Simulation summary

| Formula | Space group | Functional | Remark | Result |
|---|---|---|---|---|
| Ta2N | I41/amd | GGA-PBEsol | - | unit cell volume 155.8 Å³; number of formula units Z 4 |
| MoYN3 | Ama2 | PET-OMat-S (machine-learned potential) | - | unit cell volume (Z = 4) 295.6 Å³; volume per atom 14.78 Å³ |
| V3AlBi | I4/mmm | r2SCAN+rVV10 | - | unit cell volume 1412 Å³; number of atoms in the cell 80 |
| WTe2 | Pmn21 | PBE+U | - | unit cell volume 405.2 Å³; number of formula units Z 4 |
| AlYSi2 | P-3m1 | r²SCAN | - | unit cell volume (8 atoms) 157.4 Å³ |
| CsP3O8 | P1 | r²SCAN | - | unit cell volume 194.2 Å³; number of atoms in the cell 12 |
| AlTe | Fm-3m | HISS | - | unit cell volume (Z = 4) 195.4 Å³ |
| MoNCl | R3m | HSE06+D3 | - | unit cell volume (hexagonal axes, 9 atoms) 123.5 Å³; volume per atom 13.72 Å³ |
| BeLi2Ge | R3m | GGA-PBEsol | - | unit cell volume (hexagonal axes, 12 atoms) 164.8 Å³; volume per atom 13.73 Å³ |
| Ba4Sr4Cu7CoO24 | Cm | r²SCAN | - | unit cell volume 1888 Å³; number of formula units Z 4; volume per atom 11.80 Å³ |
| HfGeO4 | I41/amd | GGA-PBEsol | - | unit cell volume (Z = 4) 278.3 Å³ |
| Zn6NbZr | P4/mmm | HSE | - | unit cell volume (8 atoms) 127.7 Å³ |
| TiPtPdFeO6 | Cccm | r2SCAN+U | - | unit cell volume (Z = 4) 446.4 Å³; volume per atom 11.16 Å³ |
| c-Si | - | LDA | - | unit cell volume 156.5 Å³; number of atoms in the cell 8 |
| TiO2(B) | C2/m | r²SCAN | - | unit cell volume 285.4 Å³; number of atoms in the cell 24 |
| AlGaCdS4 | P3m1 | HSEsol | - | unit cell volume (7 atoms) 151.0 Å³ |
| AlIrSc | P-62m | LDA | - | unit cell volume 147.3 Å³; number of atoms in the cell 9 |
| NaAsCO | R3m | LDA | - | unit cell volume (hexagonal axes, Z = 3) 307.9 Å³ |
| ilmenite NiTiO3 | - | r²SCAN | not the ground state | unit cell volume (hexagonal axes, 30 atoms) 300.1 Å³ |
| face-centered cubic Pt | - | SCAN | - | unit cell volume (4 atoms) 59.92 Å³ |
| In7N2P2Sb3 | R3m | GGA-PBEsol | - | unit cell volume (hexagonal axes) 1086 Å³; number of atoms in the cell 42; volume per atom 25.85 Å³ |
| Ge3Ru2O10 | Cmmm | r²SCAN | - | unit cell volume 591.6 Å³; number of atoms in the cell 60; volume per atom 9.860 Å³ |
| orthorhombic YFeO3 | Pnma | r2SCAN0 | - | unit cell volume 221.8 Å³; number of atoms in the cell 20 |
| AuNi | Pm-3m | EAM (force field) | - | unit cell volume (Z = 1) 27.82 Å³ |